Computed values

Q: What does PBE+D3(BJ) give for CdCl2-type MgCl₂?
A: The volume of the unit cell (hexagonal axes, 9 atoms) is 200.2 Å³ and the volume per atom is 22.25 Å³.

Q: What does PBEsol+D3(BJ) give for 2H delafossite AgAlO₂?
A: The conventional cell volume is 85.77 Å³ and the number of formula units Z is 2.

Task: estimate the GGA-PBEsol result for monoclinic NaLiScSbS₄ [P2/m].
Answer: unit cell volume 158.2 Å³ and number of atoms in the cell 8

Task: estimate the r²SCAN+rVV10 result for monoclinic Na₂ThPuTe₄ [P2/m].
Answer: cell volume 260.9 Å³ and number of atoms in the cell 8

Task: estimate the GGA-PBEsol result for CsK3In6 [I4mm].
Answer: volume of the conventional unit cell (20 atoms) 721.8 Å³

Task: estimate the r²SCAN result for monoclinic Al₂InB₂As₅ [Cm].
Answer: unit cell volume 395.7 Å³ and number of formula units Z 2

Q: What does MACE-MPA-0 (machine-learned potential) give for In3Ge [Fm-3m]?
A: The volume of the conventional unit cell is 403.3 Å³ and the number of atoms in the cell is 16.

Q: What does r²SCAN give for tetragonal LiBF₄ [I4̄2m]?
A: The cell volume (Z = 2) is 123.7 Å³ and the volume per atom is 10.31 Å³.

Q: What does r²SCAN+rVV10 give for C6H10CuN8O6 [P-1]?
A: The volume of the conventional unit cell is 277.8 Å³, the number of formula units Z is 1 and the volume per atom is 8.960 Å³.

Q: What does HSE give for trigonal Ti₂CuAl₃ [P3m1]?
A: The unit-cell volume is 95.49 Å³ and the number of atoms in the cell is 6.

Q: What does r²SCAN give for tetragonal Mn₃Co₃Pt₂ [P4mm] (remark: not the ground state)?
A: The cell volume V is 108.1 Å³ and the number of atoms in the cell is 8.

Q: What does r²SCAN give for SmTlSe2 [R-3m]?
A: The volume of the unit cell (hexagonal axes, Z = 3) is 364.8 Å³.

Task: estimate the rev-vdW-DF2 result for hexagonal MoWS₄ [P6̄m2].
Answer: unit cell volume 107.6 Å³ and number of formula units Z 1

Task: estimate the GGA-PBEsol result for monoclinic Li₂In₂SiS₆ [Cc].
Answer: unit cell volume 952.1 Å³ and number of formula units Z 4

Q: What does r²SCAN+rVV10 give for monoclinic ZnN₂H₄Te [P2₁]?
A: The unit cell volume (16 atoms) is 204.3 Å³.

Task: estimate the r²SCAN result for orthorhombic BaAgAsO₄ [Cmcm].
Answer: volume of the conventional unit cell 471.3 Å³, number of formula units Z 4 and volume per atom 16.83 Å³